Calculated properties

formula	symmetry	system	method	result
Hf2 N2 O1	P2/c, No. 13	-	r²SCAN	oxygen electric field gradient (V<sub>zz</sub>) -2.65 ×10²¹ V/m²; EFG asymmetry parameter η at the O site 0.42; magnitude of the O quadrupole coupling constant 1.64 MHz; highest O NQR frequency 0.477 MHz
M-type LuTaO<sub>4</sub>	-	(11-1)-oriented surface, outermost layer O, subsurface Lu, from the bulk band edges	r²SCAN	VBM depth below vacuum 5.87 eV